First-principles data

| Crystal | Space group | System | Theory | Result |
|---|---|---|---|---|
| AgY₆Ge₂ | P6̄2m, no. 189 | - | DFT (r2SCAN) | n(Y 4d) per atom summed over filled states 2.0; barycentre of the filled part of the Y 4d band referenced to the Fermi energy -1.52 eV; n(Ag 4d) per atom summed over filled states 9.7; barycentre of the filled part of the Ag 4d band referenced to the Fermi energy -5.35 eV; n(Ge 4s) per atom summed over filled states 1.4; barycentre of the filled part of the Ge 4s band referenced to the Fermi energy -8.27 eV |
| Ta₂Cu₃Tl₃S₈ | C2, no. 5 | - | r²SCAN+rVV10 | Pugh's ductility index (B/G) 2.08; longitudinal speed of sound 2.62 km/s; vt 1.42 km/s; average elastic wave velocity vm 1.58 km/s; Debye temperature θD 164 K; minimum lattice thermal conductivity κ_min 0.37 W/mK |
| RhLi₂NaH₆ | P3̄m1, no. 164 | - | hybrid DFT (HSE06) | calculated band-gap energy 3.92 eV |
| Al₆NaRb₂F₂₁ | C2, no. 5 | - | DFT (r2SCAN) | calculated band-gap energy 8.22 eV |
| RuOF₂ | Pca2₁, no. 29 | - | r²SCAN+rVV10 | m*e (∥ layers) 2.7 m_0; density of states effective mass for electrons 5.2 m_0; effective density of states for electrons at T = 300 K 3e+20 per cm³; E(next same-spin CB) − E(lowest CB) 0.24 eV; hole effective mass mh* 8.9 m_0; in-plane mh* 6.4 m_0 |
| Al₂AuAgTe₄ | I4̄, no. 82 | - | r²SCAN+rVV10 shifted to the HSE06 gap | calculated absorption onset relative to the band gap 0.18 eV; energy at which direct absorption first reaches 10 per micrometre 2.63 eV; direct-transition absorption coefficient α(589 nm) 3.5 per μm; ideal solar cell efficiency for a 0.5 μm thick absorber with direct absorption only 25.3 % |
| Bi₂Pb₂S₅ | - | sheet, bilayer, 180° twist, S above subsurface S | rev-vdW-DF2 | binding energy per unit area between the two layers 0.284 J/m^2 |
| tantalum hemicarbide | P6₃mc, no. 186 | - | r²SCAN, harmonic | lowest Γ-point optical phonon frequency (r2SCAN, negative if imaginary) 35 cm-1; frequency of the top phonon branch at Γ at the r2SCAN level, ignoring LO-TO splitting 663 cm-1; minimum r2SCAN phonon frequency at cell-doubling zone-boundary points (negative if imaginary) 21 cm-1; frequency of the most unstable phonon mode from r2SCAN (negative, or 0 if all modes are stable) 0 cm-1; maximum phonon wavenumber at the r2SCAN level 687 cm-1; mean phonon wavenumber at the r²SCAN level 318 cm-1 |
| SnFe₂LaO₆ | P1, no. 1 | - | r²SCAN+U shifted to the HSE06 gap | n∞ 2.15; ε_inf 4.63; 589 nm refractive index 2.24; optical anisotropy Δn in the long-wavelength limit 0.074; refractive-index anisotropy at 589 nm 0.085; energy at which direct absorption first reaches 1 per micrometre 3.14 eV |
| CeI₂Br₂ | C2/c, no. 15 | - | r²SCAN+rVV10 | shortest Ce–Br distance 2.66 angstrom; shortest Ce–I distance 3.06 angstrom |
| SmLiS₂ | R3̄m, no. 166 | - | r²SCAN shifted to the HSE06 gap | ordinary-ray index of refraction at a wavelength of 589 nm 2.51; index of refraction along c at a wavelength of 589 nm 2.39 |
| ScMgAu2 | Fm-3m | - | DFT (r2SCAN) | intensity reflection coefficient at 450 nm 40 %; intensity reflection coefficient at 550 nm 50 %; intensity reflection coefficient at 633 nm 66 %; intensity reflection coefficient at 650 nm 71 % |